Simulation summary

crystal & symmetry & functional & result \\
\hline
SrCaZnSb$_{2}$ & Cmc2$_{1}$, #36 & r2SCAN+rVV10 & rms displacement along one axis at 298 K (Sr) 0.123 Å; rms displacement along one axis at 298 K (Ca) 0.104 Å; rms displacement along one axis at 298 K (Zn) 0.116 Å; rms displacement along one axis at 298 K (Sb) 0.098 Å \\
Zr$_{2}$NiP$_{2}$ & P6$_{3}$/mmc, #194 & r2SCAN & rms displacement along one axis at 298 K (Zr) 0.066 Å; rms displacement along one axis at 298 K (Ni) 0.069 Å; rms displacement along one axis at 298 K (P) 0.065 Å \\
KHoBeF$_{6}$ & P2$_{1}$/m, #11 & r2SCAN & rms displacement along one axis at 298 K (K) 0.135 Å; rms displacement along one axis at 298 K (Ho) 0.075 Å; rms displacement along one axis at 298 K (Be) 0.090 Å; rms displacement along one axis at 298 K (F) 0.122 Å \\
Yb$_{2}$RuH$_{6}$ & Fm$\bar{3}$m, #225 & r2SCAN & rms displacement along one axis at 298 K (Yb) 0.085 Å; rms displacement along one axis at 298 K (Ru) 0.068 Å; rms displacement along one axis at 298 K (H) 0.154 Å \\
ScFe$_{2}$Si$_{2}$ & Pbcm, #57 & r2SCAN & rms displacement along one axis at 298 K (Sc) 0.065 Å; rms displacement along one axis at 298 K (Fe) 0.060 Å; rms displacement along one axis at 298 K (Si) 0.065 Å \\
LaInTeO$_{6}$ & P$\bar{3}$1c, #163 & r2SCAN & rms displacement along one axis at 298 K (La) 0.080 Å; rms displacement along one axis at 298 K (In) 0.077 Å; rms displacement along one axis at 298 K (Te) 0.064 Å; rms displacement along one axis at 298 K (O) 0.092 Å \\
Mg$_{4}$TiN$_{4}$ & P$\bar{1}$, #2 & r2SCAN & rms displacement along one axis at 298 K (Mg) 0.073 Å; rms displacement along one axis at 298 K (Ti) 0.056 Å; rms displacement along one axis at 298 K (N) 0.072 Å \\
Bi2MgHfO6 & P21/c & r2SCAN & rms displacement along one axis at 298 K (Bi) 0.087 Å; rms displacement along one axis at 298 K (Mg) 0.077 Å; rms displacement along one axis at 298 K (Hf) 0.068 Å; rms displacement along one axis at 298 K (O) 0.092 Å \\